Formula & Symmetry & System & Method & Result \\
\hline
In2MnSSe3 & P1 & - & r²SCAN+rVV10 & vibrational entropy (50 K) 43.4 J/(mol K); vibrational entropy (100 K) 105.7 J/(mol K); vibrational entropy (200 K) 200.9 J/(mol K); vibrational entropy (298 K) 264.6 J/(mol K); vibrational entropy (600 K) 382.9 J/(mol K); vibrational entropy (1000 K) 471.8 J/(mol K) \\
Ni7Pt3 (100) surface & C2/m & film thickness 12.8 Å & PBEsol+DMFT & electronic heat capacity coefficient γ 122.9 mJ/(mol K²) \\